{"compound": "InPt4Si3Y2", "space_group": "P-4m2", "method": "r2SCAN meta-GGA", "mean Bader effective charge Q_B of Y [e]": 1.84, "mean Bader effective charge Q_B of Pt [e]": -1.62, "mean Bader effective charge Q_B of In [e]": 0.60, "mean Bader effective charge Q_B of Si [e]": 0.74}
{"compound": "BiCdISr", "space_group": "R-3m", "method": "r²SCAN+rVV10", "mean Bader effective charge Q_B of Sr [e]": 1.48, "mean Bader effective charge Q_B of Cd [e]": 0.31, "mean Bader effective charge Q_B of Bi [e]": -1.01, "mean Bader effective charge Q_B of I [e]": -0.78}